First-principles data

Within DFT-HSE06, P substituting for N (site 3 of 3) in Ti5NbC3N3 in P3m1 (1 in 12) (remark: doubtful: it includes the strain energy of another functional's geometry) is found to have a ΔE_sub of 3.4 eV.

Within DFT-r2SCAN, Ni15Cu4Ge in P4/mmm is found to have an enthalpy of formation of 0.0 eV per atom.

VPdTe4 in Cm was studied in HSE03, where its theoretical band gap Eg equals 0.0 eV.

Within DFT-r2SCAN, La3Ir2Pd2Ge4 in Immm is found to have a Drude plasma frequency of 2.76 eV, a root-mean-square Fermi velocity of 3.26 ×10⁵ m/s, a ρλ of 23.1 ×10⁻¹⁶ Ω m², a min. plasma freq. of 2.28 eV, a ħω_p (max) of 3.30 eV and a figure of merit ρλ along the optimal transport axis of 15.6 ×10⁻¹⁶ Ω m².